{"compound": "KMoAs2O8", "space_group": "C2/m", "method": "r2SCAN+U", "cell volume (24 atoms) [Å³]": 366.7}
{"compound": "PBiO5", "space_group": "C2/c", "method": "TM", "unit cell volume [Å³]": 382.5, "number of formula units Z": 4}
{"compound": "Sn2LiAs2", "space_group": "P-3m1", "method": "r2SCAN", "volume of the unit cell (Z = 1) [Å³]": 124.5}
{"compound": "Ni2V3", "space_group": "I4/mmm", "method": "PBEsol", "cell volume V (10 atoms) [Å³]": 117.4}
{"compound": "Al2SiO5", "space_group": "Cmcm", "method": "SevenNet-0 (machine-learned potential)", "unit cell volume (Z = 4) [Å³]": 303.3, "volume per atom [Å³]": 9.479}
{"compound": "EuCN2", "space_group": "Pnma", "method": "r2SCAN", "conventional cell volume (16 atoms) [Å³]": 257.0, "volume per atom [Å³]": 16.06}
{"compound": "AlCu2Sr", "space_group": "R-3m", "method": "HSE06", "conventional cell volume (hexagonal axes) [Å³]": 260.6, "number of formula units Z": 3}
{"compound": "Zr3HfO8", "space_group": "I-42m", "method": "MACE-MPA-0 (machine-learned potential)", "conventional cell volume (48 atoms) [Å³]": 559.5}
{"compound": "Zn4PtSc", "space_group": "P6/mmm", "method": "r2SCAN", "unit cell volume [Å³]": 91.14, "number of formula units Z": 1, "volume per atom [Å³]": 15.19}
{"compound": "ReMo2NbS8", "space_group": "Imm2", "method": "PET-MAD-S 1.6+D3(BJ) (machine-learned potential)", "unit cell volume [Å³]": 433.7, "number of atoms in the cell": 24, "volume per atom [Å³]": 18.07}
{"compound": "ScCa2N3", "space_group": "Immm", "method": "r2SCAN", "cell volume V (12 atoms) [Å³]": 164.5, "volume per atom [Å³]": 13.71}
{"compound": "Al2CoIr", "space_group": "P4/mmm", "method": "SevenNet-l3i5 (machine-learned potential)", "unit cell volume [Å³]": 50.10, "number of formula units Z": 1}
{"compound": "BaBi2S6", "space_group": "P-31m", "method": "r2SCAN", "conventional cell volume (Z = 1) [Å³]": 271.6, "volume per atom [Å³]": 30.18}
{"compound": "Ti2TaZrSi4", "space_group": "Cmmm", "method": "PET-MAD-S 1.6 (machine-learned potential)", "unit cell volume [Å³]": 252.8, "number of atoms in the cell": 16}
{"compound": "GaIn4As5", "space_group": "I-4", "method": "r2SCAN+rVV10", "unit-cell volume [Å³]": 539.2, "number of formula units Z": 2, "volume per atom [Å³]": 26.96}
{"compound": "Al2Ga3N4Sb", "space_group": "R3m", "method": "PET-OMAD-S (machine-learned potential)", "unit-cell volume (hexagonal axes) [Å³]": 410.5, "number of formula units Z": 3}
{"compound": "InGa2Zr", "space_group": "P4/mmm", "method": "PBEsol", "unit cell volume [Å³]": 73.89, "number of atoms in the cell": 4}
{"compound": "TiPtSe2Te2", "space_group": "P3m1", "method": "PBE+D3(BJ)", "unit cell volume (Z = 1) [Å³]": 137.7, "volume per atom [Å³]": 22.95}
{"compound": "Ga2CdTe4", "space_group": "P-42m", "method": "PET-MAD-S 1.6 (machine-learned potential)", "cell volume V [Å³]": 228.8, "number of formula units Z": 1}
{"compound": "ZnSnHfN", "space_group": "Cmcm", "method": "PBEsol", "volume of the unit cell [Å³]": 287.9, "number of atoms in the cell": 16, "volume per atom [Å³]": 17.99}
{"compound": "Zn4ScCa", "space_group": "Pmmm", "method": "r2SCAN+D3(BJ)", "volume of the unit cell [Å³]": 109.9, "number of atoms in the cell": 6}
{"compound": "Sr5Ge2Bi", "space_group": "I4/mcm", "method": "r2SCAN+rVV10", "volume of the unit cell [Å³]": 1081, "number of formula units Z": 4}
{"compound": "PtIrBaO6", "space_group": "P312", "method": "r2SCAN", "cell volume V (Z = 1) [Å³]": 138.0}
{"compound": "L12 TaCo3", "space_group": "Pm-3m", "method": "SevenNet-l3i5 (machine-learned potential)", "unit cell volume (4 atoms) [Å³]": 48.27}
{"compound": "PdCl", "space_group": "Cmcm", "method": "optB86b-vdW", "conventional cell volume (8 atoms) [Å³]": 166.5}
{"compound": "Ru3Co2NiCu2", "space_group": "C222", "method": "PET-OMat-S (machine-learned potential)", "unit cell volume [Å³]": 195.5, "number of atoms in the cell": 16}
{"compound": "PtRhFe", "space_group": "I4mm", "method": "LDA", "remark": "not the ground state", "unit-cell volume (Z = 2) [Å³]": 77.57}
{"compound": "face-centered cubic Ti", "method": "LAK", "volume of the conventional unit cell (4 atoms) [Å³]": 73.18}
{"compound": "PdMoNb6", "space_group": "Pmmm", "method": "r2SCAN", "cell volume (Z = 1) [Å³]": 138.4}
{"compound": "MgK2Cl2Br2", "space_group": "I4/mmm", "method": "r2SCAN", "conventional cell volume [Å³]": 402.7, "number of atoms in the cell": 14, "volume per atom [Å³]": 28.77}
{"compound": "AlAgTe2", "space_group": "Pmn2_1", "method": "HSE06", "cell volume [Å³]": 249.3, "number of atoms in the cell": 8}
{"compound": "Zr3NiTe6", "space_group": "P-31m", "method": "r2SCAN", "unit cell volume (Z = 1) [Å³]": 270.2}